Computed values

At the HSE06 hybrid DFT level, Co5Al4Pb (space group P4/mmm) shows a unit cell volume (10 atoms) of 122.1 Å³ and a volume per atom of 12.21 Å³.
According to OFR2, orthorhombic MgZn2NiO4 (space group Cmmm, orthorhombic) has a unit cell volume of 151.1 Å³, a number of atoms in the cell of 16 and a volume per atom of 9.443 Å³.
At the OFR2 level, ZrAuGe2 (space group P4/nmm) shows a unit cell volume (Z = 2) of 142.2 Å³.
According to r2SCAN meta-GGA, MgHfPt2Sb2 (space group I-42d) has a unit cell volume (Z = 4) of 509.3 Å³.